First-principles data

When CaSnWO6 [P312] is calculated with r2SCAN, the unit cell volume is 120.2 Å³ and the number of formula units Z is 1.
When IrNiSi2 [Pmn21] is calculated with PET-OMAD-S (machine-learned potential), the volume of the conventional unit cell (Z = 2) is 105.0 Å³.
We ran r²SCANh on LiNb8O16 [P-1] and found that its unit cell volume is 284.0 Å³ and its number of formula units Z is 1.
When NiGe [R-3m] is calculated with PBEsol, the unit cell volume (hexagonal axes, 6 atoms) is 76.60 Å³.
When Pd(BF4)F3 [P3m1] is calculated with r2SCAN, the cell volume is 115.6 Å³ and the number of formula units Z is 1.
When La5Pb2O12 [C2/m] is calculated with r2SCAN, the unit-cell volume (Z = 2) is 626.1 Å³.
We ran r2SCAN on PbDyBi3Si3O13 [P63] and found that its cell volume V (42 atoms) is 577.9 Å³.
When Ni2AlSe4 [R-3m] is calculated with r²SCAN+rVV10, the unit-cell volume (hexagonal axes, 42 atoms) is 837.9 Å³.
When HfTaN2 [P-6m2] is calculated with PET-OMat-S (machine-learned potential), the cell volume is 44.55 Å³, the number of atoms in the cell is 4 and the volume per atom is 11.14 Å³.
When monoclinic Cu2GeS3 is calculated with HSE06, the cell volume V is 447.4 Å³ and the number of formula units Z is 4.
We ran LDA on TiCo2Pt [P4/mmm] (remark: doubtful) and found that its unit cell volume is 47.84 Å³ and its number of formula units Z is 1.
When infinite-layer LaNiO2 is calculated with MACE-MPA-0 (machine-learned potential), the volume of the unit cell is 53.38 Å³ and the number of atoms in the cell is 4.
We ran r²SCAN+U+rVV10 on Fe2O(SO4)2 [C2/m] and found that its conventional cell volume (Z = 4) is 597.0 Å³.
We ran r2SCAN on K4Ba4Bi4HfSn3O24 [I4mm] and found that its unit cell volume is 1151 Å³ and its number of atoms in the cell is 80.
We ran PBEsol on B20 CrSi and found that its cell volume V (8 atoms) is 94.04 Å³ and its volume per atom is 11.76 Å³.
We ran r2SCAN on KAsTe3 [P1] and found that its unit cell volume is 196.0 Å³ and its number of atoms in the cell is 5.
When MgCdZn2Se4 [P-42m] is calculated with PET-MAD-S 1.6+D3(BJ) (machine-learned potential), the unit cell volume (8 atoms) is 196.7 Å³.
When Ti2RhPtGe2 [P-6m2] is calculated with rev-vdW-DF2, the cell volume (6 atoms) is 90.54 Å³.
When MoGaO4 [I41/a] is calculated with PBEsol, the volume of the unit cell (Z = 4) is 231.0 Å³ and the volume per atom is 9.626 Å³.
We ran BEEF-vdW on Mo2InSn3 [Fmm2] and found that its volume of the conventional unit cell is 517.8 Å³ and its number of atoms in the cell is 24.
When Na2Pd3O4 [Immm] is calculated with optPBE-vdW, the conventional cell volume is 227.9 Å³, the number of atoms in the cell is 18 and the volume per atom is 12.66 Å³.
We ran r2SCAN on Ti2CrSn4 [Pbcm] and found that its unit cell volume is 1181 Å³ and its number of atoms in the cell is 56.
We ran r2SCAN on HfNi4Au [F-43m] and found that its volume of the conventional unit cell (Z = 4) is 307.9 Å³.
When B6NP5 [Pmm2] is calculated with GFN1-xTB (tight binding), the cell volume (12 atoms) is 130.5 Å³.